With GFN1-xTB (tight binding), we obtain for Ga4N3Sb [P-43m] a conventional cell volume (8 atoms) of 130.6 Å³. With r2SCAN+rVV10, we obtain for UTiO5 [C2/c] a conventional cell volume of 360.6 Å³ and a number of atoms in the cell of 28. Calculations on ClIn3O4 [P4/mmm] with PBEsol yield a unit cell volume of 123.0 Å³ and a number of atoms in the cell of 8. With r2SCAN, we obtain for BaBe2As2 [I4/mmm] a volume of the conventional unit cell (10 atoms) of 198.4 Å³.